According to r²SCAN+D3(BJ), Al2ZrO5 (Cmcm) has a conventional cell volume of 353.6 Å³, a number of atoms in the cell of 32 and a volume per atom of 11.05 Å³.

At the DFT-PBEsol level, YbAl2Ge2 (P-3m1) shows a volume of the conventional unit cell of 101.5 Å³ and a number of atoms in the cell of 5.

According to DFT-r2SCAN, Nb4CuAg (P4mm) has a volume of the conventional unit cell of 101.6 Å³ and a number of formula units Z of 1.

According to TM, AlSb (P63/mmc) has a volume of the conventional unit cell of 90.41 Å³, a number of formula units Z of 2 and a volume per atom of 22.60 Å³.